DFT results

Formula; Space group; Method; Result
LaPdZn6; No. 123; r²SCAN; worst-axis resistivity scaling figure of merit ρ_0 × λ 18.7 ×10⁻¹⁶ Ω m²
SrRhSn; P4/nmm; r2SCAN+rVV10; worst-axis resistivity scaling figure of merit ρ_0 × λ 24.5 ×10⁻¹⁶ Ω m²
Sr2MgIr2; No. 71; r²SCAN; "worst-axis resistivity scaling figure of merit ρ_0 × λ 34.7 ×10⁻¹⁶ Ω m²; current spin polarisation P 6 %"
Zn5Al4; I4/mmm; r²SCAN; worst-axis resistivity scaling figure of merit ρ_0 × λ 6.87 ×10⁻¹⁶ Ω m²